FeNi3N (space group Pm-3m) was studied in DFT-PBE, where its conventional cell volume equals 53.10 Å³ and its number of atoms in the cell equals 5. Li₃Np₃RuS₈ (space group R3̄m) was studied in DFT (r2SCAN), where its cell volume V (hexagonal axes) equals 948.6 Å³ and its number of formula units Z equals 3. Within DFT-PBEsol, AgCuGeS₃ (space group P1) is found to have a cell volume V of 237.0 Å³, a number of atoms in the cell of 12 and a volume per atom of 19.75 Å³. AlMn₂Zr (space group Fm3̄m) was studied in DFT (r2SCAN), where its cell volume V (Z = 4) equals 257.9 Å³. Within DFT (r2SCAN), Sr2MgSbO6 (space group Fm-3m) is found to have a unit cell volume of 510.4 Å³ and a number of atoms in the cell of 40. As₆Ta₅ (space group P6₃/mcm) was studied in DFT-PBE, where its unit-cell volume (Z = 2) equals 414.3 Å³. Within DFT (LDA), ordered K₀.₂₅Rb₀.₇₅HPo (space group Imm2) is found to have a conventional cell volume of 732.3 Å³, a number of atoms in the cell of 24 and a volume per atom of 30.51 Å³. Within DFT-PBEsol, Cd3Se2Te (space group Fdd2) is found to have a cell volume of 2881 Å³ and a number of formula units Z of 16. Th2Ni17-type Gd₂Ni₁₇ was studied in DFT (r2SCAN), where its cell volume (Z = 2) equals 467.8 Å³. Br₃Ga (space group P2₁/c) was studied in HSE06+D3, where its unit-cell volume equals 502.9 Å³ and its number of formula units Z equals 4. Within rVV10, Al2BN3 (space group Amm2) is found to have a cell volume V (24 atoms) of 281.3 Å³. Within DFT (r2SCAN), CuTiV₂ (space group P4/nmm) is found to have a volume of the conventional unit cell of 111.5 Å³, a number of formula units Z of 2 and a volume per atom of 13.94 Å³.